Calculated properties

CuZrSe$_2$ [P-3m1] by r2SCAN+D3(BJ) → density of states within about 0.2 eV of the Fermi level 0.413 states/eV per atom, mean Fermi velocity 5.311 10⁵ m/s
Au$_2$CuIn [P4/mmm] by HISS → density of states within about 0.2 eV of the Fermi level 0.216 states/eV per atom, mean Fermi velocity 14.36 10⁵ m/s
SrNiSn$_3$ [I4mm] by optB88-vdW → density of states within about 0.2 eV of the Fermi level 0.350 states/eV per atom
ZrTaGe2Si2 [C2/m] by DFT-HSE06 → density of states within about 0.2 eV of the Fermi level 0.360 states/eV per atom
MgAuAl [Cmcm] by DFT-HSE06 → density of states within about 0.2 eV of the Fermi level 0.259 states/eV per atom
Hf$_4$AgSnN$_2$ [P-6m2] by DFT-r2SCAN → density of states within about 0.2 eV of the Fermi level 0.360 states/eV per atom
Ca$_5$PdAg$_4$ [P4/mmm], (101) face, slab thickness = 7.1 Å by DFT-HSE06 → density of states within about 0.2 eV of the Fermi level 0.367 states/eV per atom
YW$_2$B$_6$ [P6/mmm] by OFR2 → density of states within about 0.2 eV of the Fermi level 0.436 states/eV per atom
SrAg$_4$Zn [P-6m2], biaxially strained by +3% in the (0001) plane by DFT-HSE06 → density of states within about 0.2 eV of the Fermi level 0.376 states/eV per atom, energy relative to the unstrained cell 8.993 meV/atom, mean in-plane stress, positive in tension 1.970 GPa
Ti$_4$Mg$_3$ [P6/mmm] by DFT-r2SCAN → density of states within about 0.2 eV of the Fermi level 1.352 states/eV per atom
Mo3Nb [Cmcm], on the lattice of Ta3Nb by DFT-PBEsol → density of states within about 0.2 eV of the Fermi level 0.517 states/eV per atom
SnInO$_4$ [I-4m2], biaxially strained by -2.4% in the (110) plane by DFT-r2SCAN → density of states within about 0.2 eV of the Fermi level 1.085 states/eV per atom, energy relative to the unstrained cell 5.285 meV/atom, mean in-plane stress, positive in tension -2.353 GPa